First-principles data

| Formula | Space group | Case | Functional | Remark | Result |
|---|---|---|---|---|---|
| monoclinic LiAgPdF$_5$ | C2/c | - | DFT (r2SCAN) | - | mean Bader basin volume V$_{Bader}$ of Li 3.1 Å3; mean Bader basin volume V$_{Bader}$ of Ag 21.4 Å3; mean Bader basin volume V$_{Bader}$ of Pd 12.1 Å3; mean Bader basin volume V$_{Bader}$ of F 15.2 Å3 |
| orthorhombic PbIBr | Pnma | substitutional O impurity at the I site (OI) | r²SCAN+rVV10 with HSE06 band edges | further charges may be stable | photoluminescence linewidth at room temperature for recombination of a conduction-band electron with the defect in charge state 0 0.52 eV |
| tetragonal AgHg$_2$InTe$_4$ | I-42m | for T = 300 K | r²SCAN+rVV10 | - | cutoff frequency for 50% of the phonon heat transport 19 cm-1; cutoff frequency for 90% of the phonon heat transport 75 cm-1 |
| monoclinic La$_3$Pd$_3$Au | C2/m | - | DFT (r2SCAN) | - | formation energy per atom -0.84 eV atom⁻¹ |